DFT results

HSE06 with spin–orbit coupling predicts that conduction-band electrons in AgCuAl2Se4 [I-42m] has a thermopower at 600 K for a doping level of 1e+18 cm⁻³ of -358 uV/K, a thermopower at 600 K for a doping level of 1e+19 cm⁻³ of -174 uV/K and a thermopower at 600 K for a doping level of 1e+20 cm⁻³ of -54 uV/K.
GGA-PBEsol predicts that Ir2Si3 [P6_3/mmc] has an atomic volume of 15.1 Å³ per atom.
r2SCAN with hybrid band edges gives amorphous Ba0.7Hf0.3O0.79N0.34 on 4H-SiC (remark: a learned potential made the glass) a hole injection barrier of 0.467 eV.
Eliashberg theory (on r2SCAN's linear response, with PBEsol's spin-orbit correction) gives Y4ThN5 [I4/mmm] a Sommerfeld coefficient γ (r2SCAN, SOC-corrected where applicable) of 3.95 mJ/(mol K²), a Tc (anisotropic Eliashberg, r2SCAN, any SOC correction included) of 0.0 K, an electron-phonon mass enhancement parameter λ of 0.24, a superconducting critical temperature Tc from the isotropic Eliashberg equations of 0.0 K, a λ × mean-squared phonon energy from r2SCAN (SOC correction included, if any) of 389 meV² and an ω_log (r2SCAN, with any SOC correction) of 34.4 meV.
r²SCAN predicts that Y2NiAu [Amm2] has an avg. Bader vol. (Y) of 16.6 Å3, an avg. Bader vol. (Ni) of 24.8 Å3 and an avg. Bader vol. (Au) of 30.3 Å3.
HSE predicts that YB3O6 [Pca2_1] has a calculated minimum direct band gap of 7.38 eV and a calculated band gap with SOC of 7.22 eV.
r²SCAN predicts that the (010) LaAuZn2Si surface [Imm2] (12.7 Å film) has a near-Fermi-level density of states (DOS, window half-width ≈ 0.2 eV) of 0.403 states/eV per atom.
r²SCAN gives Heusler Ir2MnAl an unscreened plasma frequency of 4.56 eV, a root-mean-square Fermi velocity of 4.91 ×10⁵ m/s and a ρ0 × λ of 12.6 ×10⁻¹⁶ Ω m².
r²SCAN gives La5Ni2Ge5 [C2/m] an occupation n_5d per La atom of 2.1, a normalized first moment of the occupied La 5d projected density of states about EF of -2.12 eV, an occupation n_4f per La atom of 0.2, a normalized first moment of the occupied La 4f projected density of states about EF of -1.22 eV, an occupation n_3d per Ni atom of 8.9 and a normalized first moment of the occupied Ni 3d projected density of states about EF of -1.73 eV.
r2SCAN+rVV10 gives CsGdTe4 [P4/nbm] an occupation n_5p per Cs atom of 6.0, a mean energy of the filled cesium 5p states measured from the valence band edge of -9.30 eV, an occupation n_5d per Gd atom of 2.0, an occupation n_4f per Gd atom of 7.1, a mean energy of the filled gadolinium 4f states measured from the valence band edge of -5.80 eV and an occupation n_5s per Te atom of 1.8.
r²SCAN predicts that Cu substituting for Nb in Nb4O5 [P42/nmc] (1 in 16) has an energy of substitution of 3.51 eV.
DFT-LDA predicts that InTaSe4 [P2/c] has a calculated energy gap of 0.00 eV.